First-principles data

WSeS (P-3m1) by r2SCAN+D4 → heat of formation -0.76 eV/atom
ZrSc2Pt3Pd3In3 (Imm2) by MACE-MPA-0 (machine-learned potential) → heat of formation -0.86 eV/atom
ST12 Ge by HSE06 → strong-absorption onset (α = 10 μm⁻¹) 1.621 eV, reflectance (589 nm) 55.55 %, real refractive index (589 nm) 6.274, 589 nm extinction coefficient 1.886, real refractive index (193 nm) 0.993, 193 nm extinction coefficient 2.699; vs experimental value: Ge (diamond, Fd-3m): refractive index = 4 (298 K)
Ca<sub>4</sub>As<sub>2</sub>S (I-42d) by r2SCAN+rVV10 → lattice thermal conductivity along the a axis at 300 K from the Boltzmann transport equation with r2SCAN 2.13 W/(m·K), κ<sub>L</sub> along b at 300 K (r2SCAN, phonon BTE) 2.13 W/(m·K), κ<sub>L</sub> along c at 300 K (r2SCAN-BTE) 2.60 W/(m·K), mean free path above which phonons carry half of the heat at 300 K (Boltzmann transport, r²SCAN) 9.5 nm, r2SCAN-BTE orientationally averaged lattice thermal conductivity at 300 K in the isotopically pure limit 2.31 W/(m·K), Γ<sub>4ph</sub>/Γ<sub>total</sub> of heat-carrying phonons at 300 K (r2SCAN, BTE) 12.8 %
NdNiB5O10 (P21/c) by r2SCAN+U → average spin moment per Ni atom including induced moments 2 μ_B
tungsten aluminum indium oxide W<sub>2</sub>AlInO<sub>8</sub> (Cm) by PBEsol → median energy of optical excitations 5.373 eV
(10-10)-oriented intermetallic ThCu<sub>3</sub> surface (P6<sub>3</sub>/mmc) by the study of adsorption in HSE06 (starting from r2SCAN's structures) → energy of hydrogen adsorption with the Heyd–Scuseria–Ernzerhof (HSE06) functional -0.594 eV
Ho<sub>3</sub>ONSe<sub>2</sub> (C2/m) by r²SCAN (remark: 4f levels left out) → ΔE<sub>hull</sub> 2 meV per atom, mass per unit volume 7.98 g/cm^3
Tb4Co2C3 (P2/m) by r²SCAN → density of states at the Fermi level 0.37 per eV per atom
titanium iridium iron germanide TiIrFeGe (I-4m2) by PBEsol+DMFT → largest paramagnetic-state d-shell local moment at long times 0.509 μ_B, max. d-shell μ<sub>inst</sub> 1.752 μ_B, effective mass enhancement 1.683
AuSb<sub>2</sub>/Si(110) interface by r2SCAN with HSE06 band edges (remark: this method failed its lab check) → E<sub>c</sub> − E<sub>F</sub> at the interface 0.70 eV, E<sub>F</sub> − E<sub>v</sub> at the interface 0.42 eV
intermetallic Ca<sub>2</sub>Ir<sub>2</sub>Cu (Immm) by r²SCAN → Tc with μ* = 0.10 0.00 K, Tc with μ* = 0.16 0.00 K
Al2B2N3As (Cm), (010) surface, 6.6 Å film by BLYP → E<sub>vac</sub> − E<sub>VBM</sub> 4.21 eV
radium nitride Ra<sub>2</sub>N (R-3m) by r2SCAN+rVV10 → mass per unit volume 6.78 g/cm^3, energy relative to competing phases -53 meV per atom, cohesive energy (E<sub>coh</sub>) 3.14 eV/atom, density of states at the Fermi level 0.55 per eV per atom
copper manganese indium telluride CuMnInTe<sub>3</sub> (Cm) by r2SCAN+rVV10 (remark: without LO-TO splitting) → maximum zone-center phonon frequency (no LO-TO splitting) 202 cm-1
PdCoO<sub>2</sub>(01-12)/monoclinic HfO<sub>2</sub>(11-1) by r2SCAN+rVV10 (remark: this method failed a lab check: work of separation) → ideal work of separation 1.75 J/m^2
Na<sub>2</sub>NiCO<sub>7</sub>P (P1) by r2SCAN+U → number of electrons in occupied 3d states per Ni atom 8.1, barycentre of the filled part of the Ni 3d band referenced to the Fermi energy -3.30 eV, number of electrons in occupied 2p states per C atom 1.4, barycentre of the filled part of the C 2p band referenced to the Fermi energy -6.51 eV, number of electrons in occupied 3p states per P atom 1.0, barycentre of the filled part of the P 3p band referenced to the Fermi energy -5.34 eV
barium gold neptunium oxide BaAuNpO<sub>6</sub> (C2) by r2SCAN shifted to the HSE06 gap+SOC → n (λ = 589 nm, E at 8° to c) 2.07, n<sub>b</sub>(589 nm) 2.34, refractive index n for 589 nm light polarised nearly normal to the b–c plane 2.35
sodium lithium aluminum fluoride Na<sub>3</sub>Li<sub>2</sub>AlF<sub>9</sub> (P-3m1) by r²SCAN → shortest Al–F distance 1.79 Å, shortest Li–F distance 1.88 Å, shortest Na–F distance 2.61 Å
yttrium scandium selenide YScSe<sub>3</sub> (R3), calculated at 300 K by r2SCAN+rVV10 → lattice component of thermal conductivity (κ<sub>l</sub>) 3.3 W/(m·K), κ<sub>L</sub> (isotopically pure) 3.3 W/(m·K), lattice thermal conductivity at a grain size of 100 nm 2.0 W/(m·K), thermal diffusivity α (lattice only) 2.2 mm²/s, ρc_v 1.48 MJ/(m³ K), heat-capacity-weighted phonon–phonon linewidth in per cent of frequency 1.5
BaCa2MgSi2O8 (P-3) by r²SCAN → fixed-lattice dE_VBM/dT at 300 K 0.74 meV/K, VBM ZPR (fixed lattice) 459 meV, valence band edge shift at 300 K (fixed lattice) 592 meV
intermetallic RhPd<sub>6</sub>Pt<sub>5</sub> (Immm) by r²SCAN → local magnetic moment on Rh 1.23 μ_B
(100)-oriented intermetallic Sr<sub>21</sub>In<sub>8</sub>Pb<sub>7</sub> surface (Fm-3m), outermost layer Pb, subsurface 4 In by r²SCAN → work function Φ 3.69 eV
strontium zinc germanide SrZn<sub>4</sub>Ge<sub>2</sub> (Cmmm), gap: HSE06 by Meep, on r2SCAN → mask ΔBF between two pitches 18.3 nm, contrast for dense lines and spaces on the mask 93.6 %
zinc beryllium selenide Zn<sub>3</sub>BeSe<sub>4</sub> (P-43m), calculated at 600 K by r²SCAN → 50% quantile of the κ<sub>L</sub>-weighted phonon frequency distribution for a 100 nm grain size 62 cm-1, 90% quantile of the κ<sub>L</sub>-weighted phonon frequency distribution for a 100 nm grain size 112 cm-1
CaScAu2Ga2 (P-3m1), at 2 GPa by HSE06 → softest optical mode frequency at q = 0 (negative if unstable) 68.21 cm-1
a-O-Si-N (36.4 at.% Si and 18.2 at.% N, balance O), F<sub>O</sub> by HSE06 (remark: this method missed its lab check in oxides; a learned potential made the glass; HSE06 spreads holes too much in silica; only 2 of 6 sites gave a value) → 1σ site-to-site variation in the vertical trap level above E<sub>V</sub>, charge state change +1 to 0 0.77 eV
La<sub>3</sub>Te<sub>2</sub>S (P-3m1) by LDA → near-Fermi-level density of states (DOS, window half-width ≈ 0.2 eV) 0.616 states/eV per atom
hafnium telluride Hf<sub>5</sub>Te<sub>4</sub> (I4/m) by r²SCAN → orientation-averaged linear expansion coefficient α(300 K) 11.0 ppm/K, average linear CTE (300–1000 K) 11.3 ppm/K, fully quasi-harmonic thermal expansion coefficient at 300 K 11.7 ppm/K, thermal expansivity due to electrons 0.1 ppm/K, mode-averaged Grüneisen parameter ⟨γ⟩ at T = 300 K 1.62, thermal pressure slope α<sub>V</sub>·K<sub>T</sub> at 300 K 2.7 MPa/K
barium silver tungsten oxide BaAgW<sub>2</sub>O<sub>8</sub> (P-1) by r²SCAN → ΔE<sub>hull</sub> 40 meV per atom, cohesive energy (E<sub>coh</sub>) 5.83 eV/atom, mass per unit volume 6.71 g/cm^3, formation energy with SOC -2.191 eV/atom
c-Si, Pt<sub>Si</sub>–B<sub>Si</sub> center by HSE06 → transition level ε(+/0) measured from the VBM 0.28 eV, transition level ε(+/0) measured down from the CBM 0.86 eV, transition level ε(0/−) measured from the VBM 0.72 eV, transition level ε(0/−) measured down from the CBM 0.42 eV
vanadium ruthenium silicide VRu<sub>3</sub>Si (Cmcm) by r²SCAN → free-carrier plasma energy without interband screening 2.94 eV, smallest principal value of unscreened ħω_p 1.54 eV, lowest plasmon energy ħω_pl 22.13 eV, solar absorptance α<sub>s</sub> (opaque) 40 %, VLT (10 nm film) 10 %, hyperbolic bandwidth 0.00 eV